Computed values

r2SCAN+rVV10 gives bismuth indium tin sulfide (BiInSn2S5) (Cmc21) an effective mass of electrons along the crystallographic a axis of 0.24 mₑ, an electron effective mass along c of 0.60 mₑ and an electron effective mass m_e* along the b direction of 0.88 mₑ.
r²SCAN gives TlAsClF3 (P-1) an effective mass of electrons at an angle of 24° to [10−1] of 0.61 mₑ, an effective mass of electrons at an angle of 3° to [111] of 0.93 mₑ and an effective mass of electrons at an angle of 12° to [1−10] of 1.7 mₑ.
r²SCAN predicts that TlPtS2O8 (C2/m) has an electron effective mass m_e* along the b direction of 3.9 mₑ, an effective mass of conduction electrons along a direction inclined 5° to the reciprocal lattice vector a* of 5.5 mₑ and an electron effective mass at 5° from the c axis of 18 mₑ.
r2SCAN+rVV10 predicts that Sn3PoS8 (R-3m) has an in-plane electron effective mass m*_ab of 0.41 mₑ and an electron effective mass along c of 0.61 mₑ.
r2SCAN+rVV10 predicts that potassium sodium thallium chloride (K2NaTlCl6) (P21/c) has an electron effective mass m_e* along the b direction of 0.95 mₑ, a m_e* (14° from c*) of 1.0 mₑ and an effective mass m_n* for electrons 14° away from the a axis of 1.3 mₑ.
r²SCAN gives Y2O3 (P21/m) an electron effective mass m_e* along the b direction of 0.98 mₑ, an effective mass m_n* for electrons 3° away from the a axis of 1.1 mₑ and a m_e* (3° from c*) of 7.5 mₑ.
r2SCAN+rVV10 gives potassium thallium neptunium selenide (K3TlNp2Se6) (C2/m) an electron effective mass m_e* along the b direction of 6.6 mₑ and an effective mass of electrons at an angle of 19° to [101] of 42 mₑ.
r²SCAN predicts that PbTeF6 (P21/c) has an effective mass m_n* for electrons 9° away from the a axis of 1.3 mₑ, an electron effective mass m_e* along the b direction of 2.6 mₑ and a m_e* (9° from c*) of 3.8 mₑ.
r²SCAN gives potassium lithium cerium sulfide (K2Li2CeS4) (C2/m) an electron effective mass m_e* along the b direction of 22 mₑ.
r2SCAN+rVV10 predicts that yttrium scandium selenide (YScSe3) (C2) has an effective mass of electrons at an angle of 2° to [101] of 0.28 mₑ, an electron effective mass m_e* along the b direction of 0.35 mₑ and a m_e* along [10−1] of 1.7 mₑ.
r2SCAN+U gives sodium nickel oxide (Na3NiO3) (P-1) an electron effective mass m_e* along the b direction of 18 mₑ.
r2SCAN+rVV10 predicts that thallium samarium telluride (Tl9SmTe6) (I4/m) has an in-plane electron effective mass m*_ab of 0.28 mₑ and an electron effective mass along c of 0.15 mₑ.
r2SCAN+rVV10 predicts that TlPb2LaS4 (P2/m) has an electron effective mass m_e* along the b direction of 0.35 mₑ, an effective mass of electrons at an angle of 10° to [101] of 0.82 mₑ and an effective mass of electrons at an angle of 11° to [10−1] of 2.3 mₑ.
r2SCAN+U predicts that nickel tin oxide (NiSnO3) (R-3) has an in-plane electron effective mass m*_ab of 0.28 mₑ and an electron effective mass along c of 0.29 mₑ.
r²SCAN gives Al2MoO10Se2 (Pnma) an electron effective mass m_e* along the b direction of 9.6 mₑ, an effective mass of electrons along the crystallographic a axis of 11 mₑ and an electron effective mass along c of 13 mₑ.
r2SCAN+rVV10 predicts that radium manganese arsenide (RaMn2As2) (I4/mmm) has an in-plane electron effective mass m*_ab of 0.35 mₑ and an electron effective mass along c of 0.82 mₑ.
r²SCAN gives Ruddlesden–Popper Ti3La2K2O10 an in-plane electron effective mass m*_ab of 0.46 mₑ.
r2SCAN+U gives MgMnV2O6 (Cm) a m_e* (14° from c*) of 5.9 mₑ, an effective mass m_n* for electrons 14° away from the a axis of 7.3 mₑ and an electron effective mass m_e* along the b direction of 17 mₑ.
r2SCAN+rVV10 gives C20H14ClN (P-1) an effective mass m_n* for electrons 3° away from the a axis of 4.0 mₑ and an effective mass of electrons at an angle of 7° to [011] of 23 mₑ.
r²SCAN predicts that PtZnEu2Ba2O8 (Pnma) has an electron effective mass m_e* along the b direction of 13 mₑ.
r²SCAN predicts that lutetium copper oxide (LuCuO2) (R-3m) has an in-plane electron effective mass m*_ab of 0.92 mₑ and an electron effective mass along c of 0.49 mₑ.
r2SCAN+rVV10 predicts that ScSeBr (Pmmn) has an effective mass of electrons along the crystallographic a axis of 1.0 mₑ, an electron effective mass m_e* along the b direction of 1.3 mₑ and an electron effective mass along c of 2.2 mₑ.
r2SCAN+rVV10 gives rubidium potassium uranium sulfide (Rb2KUS4) (P2/m) an electron effective mass m_e* along the b direction of 8.1 mₑ and an effective mass of electrons at an angle of 2° to [101] of 44 mₑ.
r2SCAN+rVV10 predicts that AgKSeCl6 (P312) has an in-plane electron effective mass m*_ab of 3.6 mₑ and an electron effective mass along c of 1.7 mₑ.